DFT results

compound & space group & system & theory & ΔH$_f$ [eV/atom] \\
\hline
GaFeHf$_2$ & P4/mmm, no. 123 & - & r²SCAN & -0.33 \\
BiPdSr & P$\bar{6}$m2, no. 187 & - & r²SCAN+rVV10 & -0.81 \\
WCaSr$_2$O$_6$ & P2$_1$/c, no. 14 & - & r²SCAN+rVV10 & -3.11 \\
Er$_2$P$_3$N$_7$ & P$\bar{4}$2$_1$m, no. 113 & - & r²SCAN & -1.34 \\
PtSr$_2$Sb$_2$ & C2/m, no. 12 & - & r²SCAN+rVV10 & -1.05 \\
GaZn$_2$SbO$_6$ & R3, no. 146 & - & r²SCAN & -1.72 \\
Zn$_4$BeS$_5$ & I$\bar{4}$m2, no. 119 & - & GGA-PBEsol & -0.87 \\
MoNbS$_4$ & R3m, no. 160 & SL with (m, n) = (2, 2) & rVV10 & -1.05 \\
Zn$_2$CuNiPd$_2$Ti$_2$ & P$\bar{4}$m2, no. 115 & - & PET-OMat-S (machine-learned potential) & -0.40 \\
ZnRhBa$_3$ & Pmmn, no. 59 & - & r²SCAN+rVV10 & -0.18 \\
Cu$_4$IrW & F$\bar{4}$3m, no. 216 & - & AM05 & 0.11 \\
TiZn$_2$Te$_4$ & Pnnm, no. 58 & NM calculation & r²SCAN+rVV10 & -0.60 \\